Simulation summary

crystal & symmetry & method & result \\
\hline
K2PdCl2F4 & I4/mmm & r2SCAN meta-GGA & nearest-neighbour bond length d(Pd–F) 1.93 Å; nearest-neighbour bond length d(Pd–Cl) 2.30 Å; nearest-neighbour bond length d(K–F) 3.08 Å \\
Na4Ni5(PO4)2(P2O7)2 & P21/c & r2SCAN+U & nearest-neighbour bond length d(P–O) 1.50 Å; nearest-neighbour bond length d(Ni–O) 2.01 Å; nearest-neighbour bond length d(Na–O) 2.27 Å \\
Al4 Ca2 In1 Pt3 & P-4m2 & r2SCAN meta-GGA & nearest-neighbour bond length d(Pt–Al) 2.47 Å; nearest-neighbour bond length d(In–Al) 2.66 Å; nearest-neighbour bond length d(Ca–Al) 3.23 Å \\
Co2 Ni3 & I4/mmm & r2SCAN meta-GGA & dNN(Co–Co) 2.44 Å; dNN(Ni–Ni) 2.44 Å \\